Simulation summary

crystal, space group, case, functional, remark, result
BaMnO2Se(131) slab, Cmcm, "top layer MnO, then O, from the bulk band edges", HSE06, -, surface electron affinity χ 4.14 eV
La5Au2O2, Fmmm, -, r2SCAN+rVV10, -, lanthanum 5d density of states at the Fermi energy per eV per lanthanum atom 0.73; lanthanum 4f density of states at the Fermi energy per eV per lanthanum atom 0.074; gold 5d density of states at the Fermi energy per eV per gold atom 0.071; oxygen 2p density of states at the Fermi energy per eV per oxygen atom 0.030
InBr, Fm-3m, -, TASK, -, orientationally averaged effective hole mass (harmonic average) 0.306 m_0
Nd3FeO6, Cmc21, -, r2SCAN, without LO-TO splitting, ω_max(Γ) 645 cm⁻¹
Fe3Ni, P2/m, -, r2SCAN, -, total magnetic moment per atom 2.27 μ_B/atom
InCrNbO7, P-3, -, r2SCANh, -, volume per atom 13.9 Å³/atom
Pd2In2O7 pyrochlore, -, at T = 600 K, r2SCAN, -, cubic-to-harmonic force ratio in percent at classical thermal displacements 17; 4ph percentage of the scattering rate of heat-carrying modes 13; wave-like tunneling share of κL in percent 12
Na3GdI3Cl3, R3, -, an estimate of Ce³⁺'s light (r2SCAN+U ΔSCF and a learned potential's force constants), -, estimated Stokes shift of the Ce³⁺ emission 0.09 eV; estimated FWHM of each of the two Ce³⁺ emission bands at room temperature 116 meV